crystal & space group & method & largest Pockels coefficient [pm/V] & largest n3r [pm/V] & largest n3r over the permittivity along the field [pm/V] \\
\hline
Zr3Pd4Sb4 & I-42m & DFT-r2SCAN & 1.14 & 80.8 & 4.04 \\
tetragonal SrS₃ & P-42₁m, No. 113 & DFT-r2SCAN & 0.99 & 13.4 & 1.05 \\
trigonal ordered Ga₀.₅Al₀.₅N & P3m1, No. 156 & DFT-r2SCAN & 1.37 & 14.7 & 1.52 \\
KSr4(BO3)3 & Ama2 & DFT-r2SCAN & 1.35 & 6.76 & 0.70 \\
YNbPt2Sn2 & Pmn21 & DFT-r2SCAN & 0.48 & 37.4 & 1.68 \\
orthorhombic MoO₂F₂ & Pmc2₁, No. 26 & r2SCAN and r2SCAN+rVV10 & 16.4 & 81.4 & 15.5 \\
hexagonal KCdCO₃F & P-6c2, No. 188 & DFT-r2SCAN & 3.32 & 14.4 & 1.64 \\
SrZn(AsO4)(OH) & P212121 & DFT-r2SCAN & 0.34 & 1.95 & 0.21 \\
tetragonal Ca₄GeS₅ & I4, No. 79 & DFT-r2SCAN & 9.75 & 131 & 9.26 \\
InGeSbO6 & P42nm & DFT-r2SCAN & 0.22 & 2.04 & 0.20 \\
hexagonal CaP & P-62m, No. 189 & DFT-r2SCAN & 0.35 & 5.27 & 0.52 \\
tetragonal VAlO₄ & I-4, No. 82 & DFT-r2SCAN & 2.77 & 10.8 & 2.41 \\